Computed values

| Crystal | Space group | Functional | Remark | E_f [eV atom⁻¹] |
|---|---|---|---|---|
| BaCuO2 | Cmcm | r²SCAN | - | -1.86 |
| Rb3Cu2PdCl9 | P-3m1 | r²SCAN+U | - | -1.34 |
| Ba2IrCu | R3m | r²SCAN+rVV10 | - | -0.15 |
| ZnBe3Se4 | I-42m | HSE | - | -0.90 |
| Ca2PbBr6 | P-31m | PBEsol+D3(BJ) | - | -2.07 |
| WIrNi4 | F-43m | GGA-PBEsol | - | -0.12 |
| Tl3Bi2TiTe6 | C2/m | r²SCAN+rVV10 | - | -0.44 |
| Ba2La2Bi2P | I4/mmm | r²SCAN+rVV10 | - | -1.25 |
| MgZrTiO5 | Cmc21 | SevenNet-0+D3(BJ) (machine-learned potential) | - | -3.13 |
| Ba5Mo2N7 | P-1 | r²SCAN | - | -1.06 |
| Hf2ZrMoO | P4/mmm | r²SCAN | - | -1.18 |
| BaThRh2 | Pmmn | r²SCAN | - | -0.64 |
| TiTa2Mo | Immm | WC | doubtful: it includes the strain energy of another functional's geometry | -0.06 |
| BaSrMg2Zn2P4 | P21/m | r²SCAN+rVV10 | - | -0.97 |
| MgRhCuZn | Pmmm | MACE-MPA-0 (machine-learned potential) | - | -0.34 |
| Sc6ReN8 | Fm-3m | r²SCAN | - | -1.67 |